Computed values

formula; space group; method; result
ZnBa2SeO6; Fm-3m, no. 225; r2SCAN; "cell volume V (40 atoms) 508.0 Å³; volume per atom 12.70 Å³"
ordered Ge0.75Si0.25; P-6m2, no. 187; MACE-MPA-0 (machine-learned potential); "cell volume V 181.7 Å³; number of atoms in the cell 8"